First-principles data

crystal, theory, result
P63/mmc Ti2GaN(0001) on I-42d CuAlS2(101), r2SCAN+rVV10, shortest film–substrate distance 2.37 angstrom; potential step due to the interface dipole 0.428 eV
tetragonal Fe2B(001)/scheelite ZrGeO4(001) stack, r2SCAN+rVV10, shortest film–substrate distance 1.91 angstrom; potential step due to the interface dipole 0.175 eV
cubic C(110)/cubic Cs2PtCl6(110) stack, r2SCAN+rVV10, shortest film–substrate distance 1.91 angstrom
cubic Laves phase PrMg2(111)/hexagonal GaN(10-10) stack, r2SCAN+rVV10, shortest film–substrate distance 2.63 angstrom; potential step due to the interface dipole -0.714 eV
rhombohedral Ti2O3(01-12)/tetragonal WO3(001) stack, r2SCAN+rVV10, shortest film–substrate distance 1.94 angstrom; potential step due to the interface dipole -2.99 eV
monoclinic NbSb2(20-1)/cubic ZnS(110) stack, r2SCAN+rVV10, shortest film–substrate distance 2.63 angstrom; potential step due to the interface dipole -0.309 eV
cubic LiZn(111)/trigonal BaMg2As2(0001) stack, r2SCAN+rVV10, shortest film–substrate distance 2.76 angstrom; potential step due to the interface dipole 0.13 eV
SiO2(101) (I-42d)/trigonal CaSb2O6(11-20) stack, r2SCAN+rVV10, shortest film–substrate distance 1.64 angstrom
benitoite-type BaTiSi3O9(0001)/tetragonal ScPO4(100) stack, r2SCAN+rVV10, shortest film–substrate distance 1.68 angstrom; potential step due to the interface dipole 0.25 eV
hexagonal La(0001)/chalcopyrite AgAlTe2(101) stack, r2SCAN+rVV10, shortest film–substrate distance 2.99 angstrom; potential step due to the interface dipole -0.79 eV
R-3m PtCoO2(0001) on P63/mmc BN(0001), r2SCAN+rVV10, shortest film–substrate distance 2.08 angstrom; potential step due to the interface dipole 1.72 eV
cubic LaH2(110)/orthorhombic CaSc2O4(001) stack, r2SCAN+rVV10, shortest film–substrate distance 2.14 angstrom; potential step due to the interface dipole -0.42 eV
body-centered cubic Na(110)/vacancy-ordered double perovskite Cs2ZrCl6(110) stack, r2SCAN+rVV10, shortest film–substrate distance 2.80 angstrom; potential step due to the interface dipole -0.706 eV
hexagonal Ti2AlC(0001)/orthorhombic RuAs2(010) stack, r2SCAN+rVV10, shortest film–substrate distance 2.56 angstrom; potential step due to the interface dipole -0.0852 eV
I4/mmm SrO2(001) on Fd-3m C(100), r2SCAN+rVV10, shortest film–substrate distance 1.28 angstrom; potential step due to the interface dipole 0.0703 eV
hexagonal WC(10-10)/rhombohedral MgCN2(01-12) stack, r2SCAN+rVV10, shortest film–substrate distance 1.51 angstrom; potential step due to the interface dipole 1.36 eV